DFT results

According to DFT (r2SCAN), V3Mn2Fe in P4/mmm has a states at the Fermi level of 0.52 per eV per atom.
According to DFT (r2SCAN), PdRhVS4 in Imma has a states at the Fermi level of 0.69 per eV per atom.
At the DFT (r2SCAN) level, TiNi12Sn3 in P4/mmm shows a states at the Fermi level of 0.45 per eV per atom.
According to DFT (r2SCAN), V5Mo4Cr in P4/mmm has a states at the Fermi level of 0.75 per eV per atom.
According to DFT (r2SCAN), Hf4CuGaC2 in P-6m2 has a states at the Fermi level of 0.50 per eV per atom.
At the r²SCAN+rVV10 level, Ca5Zn2Bi5 in C2/m shows a states at the Fermi level of 0.35 per eV per atom.
At the DFT (r2SCAN) level, Ta3VGe2C2 in P3m1 shows a states at the Fermi level of 0.35 per eV per atom.
According to DFT (r2SCAN), LaPtAl2Ge in I4mm has a states at the Fermi level of 0.25 per eV per atom.
At the r²SCAN+rVV10 level, BaCoGe in P4/nmm shows a states at the Fermi level of 0.49 per eV per atom.
According to DFT (r2SCAN), ScHfZn3 in Cmcm has a states at the Fermi level of 0.75 per eV per atom.
At the DFT (r2SCAN) level, Zr2AgAu in P4mm shows a states at the Fermi level of 0.52 per eV per atom.
According to DFT (r2SCAN), SrAu2Si2 in P4/nmm has a states at the Fermi level of 0.37 per eV per atom.
According to DFT (r2SCAN), ordered Hf0.5Ti0.5P in P-3m1 has a states at the Fermi level of 0.32 per eV per atom.
According to DFT (r2SCAN), CaAg4Al8 in I4/mmm has a states at the Fermi level of 0.24 per eV per atom.
At the DFT (r2SCAN) level, MgHf2In3 in Cmmm shows a states at the Fermi level of 0.33 per eV per atom.
According to DFT (r2SCAN), AuSi in C2/m has a states at the Fermi level of 0.16 per eV per atom.